Calculated properties

Cu₂NCl (P4₂, tetragonal); GGA-PBE; volume of the conventional unit cell (16 atoms) 269.9 Å³; volume per atom 16.87 Å³
Ta₂Te (P4/nmm, tetragonal); r2SCAN+rVV10; volume of the conventional unit cell 129.2 Å³; number of formula units Z 2
MgCdW₂O₈ (P2, monoclinic); GGA-PBE; volume of the conventional unit cell 145.7 Å³; number of formula units Z 1; volume per atom 12.14 Å³
Tl6SI4 (P4/mnc); AM05; volume of the conventional unit cell (22 atoms) 855.6 Å³
MgZn₃O₄ (P3m1, trigonal); DFT-LDA; volume of the conventional unit cell 92.62 Å³; number of formula units Z 1
ScGa₃Al₃N₇ (Cm, monoclinic); MACE-MPA-0 (machine-learned potential); volume of the conventional unit cell 324.9 Å³; number of formula units Z 2
CaBi₂S₄ (I422, tetragonal); r²SCAN; volume of the conventional unit cell 367.3 Å³; number of formula units Z 2
ordered Bi₂Se₀.₅S₂.₅ (P2₁/m, monoclinic); GGA-PBE; volume of the conventional unit cell 540.2 Å³; number of atoms in the cell 20
PbSbO₂Br (I4mm, tetragonal); PET-OMAD-S (machine-learned potential); volume of the conventional unit cell (10 atoms) 191.4 Å³
CdSiF₆ (Fm3̄m, cubic); HSE; volume of the conventional unit cell (32 atoms) 483.0 Å³
SnMoS₄ (P6̄m2, hexagonal); MACE-MPA-0+D3(BJ) (machine-learned potential); volume of the conventional unit cell 116.7 Å³; number of atoms in the cell 6
FePtNi₁₀ (C2/m, monoclinic); EAM (force field); volume of the conventional unit cell (24 atoms) 264.5 Å³
SrCoF₄ (C2/c, monoclinic); PBE+U; volume of the conventional unit cell 353.8 Å³; number of formula units Z 4
Ti3CBi (Pm-3m); r²SCAN; volume of the conventional unit cell 79.20 Å³; number of atoms in the cell 5
RhSbS (Pmn21); r²SCAN; volume of the conventional unit cell 115.6 Å³; number of formula units Z 2
Sr₂Sb₂O₂Se₃ (C2/m, monoclinic); r²SCAN; volume of the conventional unit cell (18 atoms) 431.3 Å³